Simulation summary

SevenNet-l3i5 (machine-learned potential) run on platinum iridium germanide (PtIrGe2) (space group Pmc21, No. 26) finished: unit cell volume = 131.6 Å³, number of formula units Z = 2, volume per atom = 16.44 Å³
MS-B86bl run on KLiSTe4 (space group I-4, No. 82) finished: conventional cell volume = 544.2 Å³, number of atoms in the cell = 14
LDA run on HgCdSTe (space group R3m, No. 160) finished: cell volume (hexagonal axes) = 347.3 Å³, number of formula units Z = 3, volume per atom = 28.95 Å³
MACE-MPA-0 (machine-learned potential) run on TiV2Ga3 (space group Cmmm) finished: unit cell volume (12 atoms) = 175.4 Å³, volume per atom = 14.61 Å³
r2SCAN run on Ru2BaGeAs (space group I4mm, No. 107) finished: unit-cell volume (10 atoms) = 211.7 Å³, volume per atom = 21.17 Å³
r²SCAN+rVV10 run on palladium niobium sulfide (PdNb2S4) (space group Pbam, No. 55) finished: unit cell volume (Z = 2) = 301.7 Å³
PET-MAD-S 1.6 (machine-learned potential) run on In4K4Po3Te (space group Cm, No. 8) finished: unit cell volume (Z = 2) = 918.3 Å³, volume per atom = 38.26 Å³
r2SCAN run on manganese aluminum boride (Mn8Al3B6) (space group Cmmm, No. 65) finished: conventional cell volume (Z = 2) = 343.4 Å³, volume per atom = 10.10 Å³
optB88-vdW run on TaNbN2 (space group P-6m2) finished: unit-cell volume = 43.84 Å³, number of atoms in the cell = 4, volume per atom = 10.96 Å³
r2SCAN run on ScSi2TaO8 (space group I-4m2) finished: conventional cell volume (Z = 2) = 248.5 Å³
LDA run on NaCl-type InP finished: unit-cell volume = 161.7 Å³, number of atoms in the cell = 8, volume per atom = 20.21 Å³
PW91 run on NiPtCuAl intermetallic (space group F-43m, No. 216) finished: unit cell volume (Z = 4) = 211.8 Å³, volume per atom = 13.24 Å³
r2SCAN run on zirconium copper arsenide (Zr2CuAs4) (space group P-4m2, No. 115) finished: conventional cell volume = 129.7 Å³, number of formula units Z = 1, volume per atom = 18.53 Å³
r2SCAN run on ZnSnSbBi (space group R3m, No. 160) finished: unit cell volume (hexagonal axes) = 396.8 Å³, number of formula units Z = 3
r2SCAN run on osmium iron boride (OsFe3B8) (space group Amm2, No. 38) finished: cell volume V = 192.0 Å³, number of formula units Z = 2
PBEsol run on tantalum vanadium carbide (Ta2V2C3) (space group R3m, No. 160) finished: cell volume (hexagonal axes) = 229.2 Å³, number of atoms in the cell = 21, volume per atom = 10.92 Å³
SevenNet-0 (machine-learned potential) run on Mg4STe3 (space group Pmm2, No. 25) finished: unit cell volume (8 atoms) = 249.1 Å³
r²SCAN+U run on FeCrO4H2 (space group P21, No. 4) finished: volume of the unit cell = 129.3 Å³, number of atoms in the cell = 16
revPBE run on rock-salt BiSc finished: unit cell volume = 223.8 Å³, number of formula units Z = 4, volume per atom = 27.97 Å³
LDA run on NaAgBr2 (space group R-3m) finished: cell volume V (hexagonal axes) = 274.9 Å³, number of formula units Z = 3
MACE-MPA-0 (machine-learned potential) run on potassium cadmium hydride (K3CdH5) (space group I4/mcm, No. 140) finished: volume of the unit cell = 696.5 Å³, number of atoms in the cell = 36, volume per atom = 19.35 Å³
r2SCAN run on palladium oxide (PdO2) (space group Pa-3, No. 205) finished: cell volume (Z = 4) = 117.0 Å³, volume per atom = 9.750 Å³
PBE run on Na4ClF3 (space group Pm-3m, No. 221) finished: volume of the conventional unit cell (8 atoms) = 128.6 Å³
PET-OMat-S (machine-learned potential) run on Mn2AlIn3 intermetallic (space group Fmmm, No. 69) finished: cell volume V = 471.8 Å³, number of atoms in the cell = 24
r2SCAN run on CeAcPa2O8 (space group I-4m2) finished: cell volume V (24 atoms) = 342.2 Å³
GFN1-xTB (tight binding) run on GaAl3As3Sb (space group R3m) finished: volume of the conventional unit cell (hexagonal axes, 24 atoms) = 556.3 Å³
r²SCAN+U run on calcium chromium oxide (Ca2CrO4) (space group Pna21, No. 33) finished: unit cell volume (Z = 4) = 358.7 Å³, volume per atom = 12.81 Å³
r2SCAN run on PdNi6CuIn4 intermetallic (space group Pmm2, No. 25) finished: unit-cell volume = 190.7 Å³, number of formula units Z = 1
r2SCAN run on VOF2 (space group C2/c) finished: conventional cell volume (16 atoms) = 190.4 Å³
SCAN+rVV10 run on YGa (space group Cmcm) finished: unit-cell volume (8 atoms) = 186.9 Å³
WC run on hcp Al (space group P63/mmc) finished: conventional cell volume = 32.79 Å³, number of atoms in the cell = 2
r2SCAN run on calcium lanthanum oxide (Ca3LaO4) (space group C2/m, No. 12) finished: cell volume V (16 atoms) = 235.0 Å³